First-principles data

## Y2Pt (Pnma), wavelength: 633, thickness: 10
DFT-r2SCAN results
C*: 10
flat-surface absorptance averaged over the solar spectrum: 48 %
visible light transmittance of a film 10 nm thick: 27 %
energy width of the hyperbolic regime: 0.00 eV
ΔR between polarizations at 633 nm: 2 points

## AgBiOCl2 (P2_1/m)
r2SCAN+rVV10 results
enthalpy of formation: -1.16 eV per atom

## K2NaPO4 (I-4), gap: G0W0
the Bethe-Salpeter equation (on r2SCAN's bands) results
BSE-calculated electron–hole binding energy of the lowest-lying spin-singlet exciton: 1.204 eV
energy offset ΔE of the lowest optically bright exciton from the lowest singlet state: 813 meV
ΔEST: 170.4 meV

## Hg4S3 (C2)
DFT-r2SCAN results
cell volume per atom: 25.7 Å3/atom